Simulation summary

- AlGaInScSe6 [R3, #146]: r²SCAN average electron effective mass 0.57 m_e
- RhRuTa2 [C2/m, #12]: r²SCAN Drude plasma frequency 3.76 eV, rms band velocity at the Fermi level 3.97 ×10⁵ m/s, ρ0 × λ 15.1 ×10⁻¹⁶ Ω m², minimum plasma frequency 2.73 eV, max. plasma freq. 4.56 eV, product of resistivity and electron mean free path along the most favourable axis 11.0 ×10⁻¹⁶ Ω m²
- GaSr3N3 [P63/m, #176]: HSE06 + SOC intrinsic Seebeck coefficient at 900 K -614 uV/K
- rhombohedral lanthanum oxyfluoride, terbium at the lanthanum position (TbLa): r²SCAN with HSE06 band edges (remark: further charges may be stable) photoluminescence linewidth at 300 K for recombination of a conduction-band electron with the defect in charge state +1 0.74 eV
- GaCuMg4 [I422, #97], +3% biaxial strain in the (100) plane, other dimensions held: PET-MAD-S 1.6 (machine-learned potential) lowest zone-centre optic mode frequency (negative when imaginary) 107.9 cm^-1
- Zr4MoPd3 [P4/mmm]: r²SCAN Mo-site Vzz 10.1 ×10²¹ V/m², EFG asymmetry parameter η at the Mo site 0.00, absolute value of eQV_zz/h at the molybdenum nucleus 5.35 MHz, highest Mo NQR frequency 1.61 MHz
- LiCa2BiSe4 [P2/m]: r²SCAN+rVV10 electron effective mass along b 0.16 m_e, electron effective mass m* along a direction tilted 6° from the reciprocal axis a* 0.42 m_e, me* (6° from [001]) 0.87 m_e
- CoP4O11 (cobalt ultraphosphate) [P21/c, #14]: r²SCAN+U E_f -2.24 eV per atom
- zinc-blende SiGe [F-43m], P on Ge's site next to a vacancy of Ge, an ordered alloy: HSE06 (remark: P_Ge–v_Ge(+1) can rearrange into a lower defect; P_Ge–v_Ge(0) can rearrange into a lower defect; P_Ge–v_Ge can rearrange into a lower defect) (1+/0) charge transition level above the VBM 0.14 eV, (1+/0) charge transition level below the CBM 0.96 eV
- WLa3N5 [I4/mcm, #140]: r²SCAN + SOC (remark: The undoped crystal's own electrons and holes change the coefficient by 10 μV/K or more up to 10¹⁸ per cm³ at 900 K, and the second set's often at heavier doping and lower temperature too. Those values hang on the gap, and on giving electrons and holes the same relaxation time. r2SCAN usually makes a gap too narrow. HSE06 gives these bands a gap of 1.57 eV) undoped electrical conductivity over relaxation time along the a axis at 600 K 0.00082 ×10¹⁸ per Ω m s, undoped electrical conductivity over relaxation time along the a axis at 900 K 0.044 ×10¹⁸ per Ω m s, ratio of c-axis electrical conductivity to relaxation time at 600 K without doping 0.00030 ×10¹⁸ per Ω m s, ratio of c-axis electrical conductivity to relaxation time at 900 K without doping 0.016 ×10¹⁸ per Ω m s
- Al31V64GeC32 [P-6m2, #187]: r²SCAN E_f -0.59 eV per atom
- MoGaSbO6 [P42nm, #102]: r²SCAN E_f -1.85 eV per atom